DFT results

compound & symmetry & functional & result & experimental value \\
\hline
CrF₆PdRb & #216 & PBE+U & ε_inf 3.15; frequency of the softest optical mode at the Brillouin-zone center 69 1/cm; highest zone-centre vibrational frequency including the LO shift 552 1/cm & - \\
Al₂O₃ & #36 & r²SCAN & ε_inf 3.03; frequency of the lowest-lying optical mode 111 1/cm; highest zone-centre vibrational frequency including the LO shift 978 1/cm; dielectric factor 1/ε∞ − 1/ε0 in the Fröhlich coupling 0.254 & Al2O3 (sapphire, R-3c): electronic permittivity 3.071 (single crystal, extrapolated from visible refractive index, refractive index dispersion) \\
LiS₂Sb & #15 & r²SCAN & ε_inf 9.33; frequency of the softest optical mode at the Brillouin-zone center 56 1/cm; highest zone-centre vibrational frequency including the LO shift 336 1/cm; mean polar phonon frequency 65 1/cm & - \\
Cl₃GaMg & #161 & r²SCAN & ε_inf 3.66 & - \\
Ba₂O₆PbZr & #148 & r²SCAN & ε_inf 4.78; frequency of the softest optical mode at the Brillouin-zone center 17 1/cm; highest zone-centre vibrational frequency including the LO shift 734 1/cm; mean polar phonon frequency 143 1/cm & - \\
ClF₇Hf₂ & #6 & r²SCAN & ε_inf 2.47 & - \\
BaF₆Ge & #166 & r²SCAN & ε_inf 2.25; frequency of the softest optical mode at the Brillouin-zone center -35 1/cm; highest zone-centre vibrational frequency including the LO shift 653 1/cm & - \\
CaO₄S & #23 & r²SCAN & ε_inf 2.42; frequency of the softest optical mode at the Brillouin-zone center 43 1/cm; highest zone-centre vibrational frequency including the LO shift 1233 1/cm & CaO4S (anhydrite, Cmcm): electronic permittivity 2.5 (polycrystal, optical frequencies) \\
high carnegieite (AlNaO₄Si) & - & r²SCAN & ε_inf 2.23 & - \\
O₇Te₃ & #2 & r²SCAN & ε_inf 4.81 & - \\
INZr & #14 & r²SCAN & ε_inf 5.85 & - \\
Ba3I5Cl & Amm2 & r²SCAN & ε_inf 4.00 & - \\
Cl₂InTl & #225 & r²SCAN & ε_inf 5.82 & - \\
GeSi2O6 & C2 & r²SCAN & ε_inf 2.54; frequency of the softest optical mode at the Brillouin-zone center 127 1/cm; highest zone-centre vibrational frequency including the LO shift 1197 1/cm & - \\
Ga₃NbO₁₄Ra₃Si₂ & #150 & r²SCAN & ε_inf 3.40; frequency of the softest optical mode at the Brillouin-zone center 69 1/cm; highest zone-centre vibrational frequency including the LO shift 1026 1/cm; mean polar phonon frequency 141 1/cm & - \\
CMgN₂ & #166 & r²SCAN & ε_inf 3.22 & - \\
CdSiP2 & Pca21 & r²SCAN & ε_inf 9.59 & - \\
cubic Li3Bi & Fm-3m & HSE & ε_inf 10.92; frequency of the softest optical mode at the Brillouin-zone center 159 1/cm; highest zone-centre vibrational frequency including the LO shift 322 1/cm & - \\
ordered Cs₀.₅K₂.₅OI & #123 & r²SCAN & ε_inf 3.04 & - \\
Cs₂GaNaP₂ & #72 & r²SCAN & ε_inf 6.06; frequency of the softest optical mode at the Brillouin-zone center 50 1/cm; highest zone-centre vibrational frequency including the LO shift 309 1/cm & - \\
GaBr2O4(ClO2) & P21 & r²SCAN & ε_inf 3.14; frequency of the softest optical mode at the Brillouin-zone center 30 1/cm; highest zone-centre vibrational frequency including the LO shift 873 1/cm & - \\
KO₂Sc & #166 & r²SCAN & ε_inf 3.60; frequency of the softest optical mode at the Brillouin-zone center 128 1/cm; highest zone-centre vibrational frequency including the LO shift 615 1/cm; lowest polar phonon frequency 237 1/cm; static birefringence 1.47 & - \\
brannerite-type O₆V₂Zn & #12 & r²SCAN & ε_inf 5.62 & - \\
RbTaB2O6 & Cm & r²SCAN & ε_inf 3.09; frequency of the softest optical mode at the Brillouin-zone center 38 1/cm; highest zone-centre vibrational frequency including the LO shift 1515 1/cm; mean polar phonon frequency 87 1/cm & - \\